First-principles data

Formula  Space group  Method  Relative weight of the Wigner coherence term in κ_lat at 300 K (BTE with the HSE06 hybrid functional) [%]  Ratio of the largest to the smallest principal lattice thermal conductivity at 300 K calculated with the HSE06 hybrid functional  Smallest eigenvalue of the HSE06 κl tensor at 300 K [W m⁻¹ K⁻¹]  Average frequency-normalised phonon broadening at 300 K at the HSE06 level [%]  Average κL at 300 K (HSE06, BTE) [W m⁻¹ K⁻¹]
AlV₃O₉  C2/c, #15  Boltzmann equation in the hybrid HSE06  44.18  1.16  1.72  5.8  1.88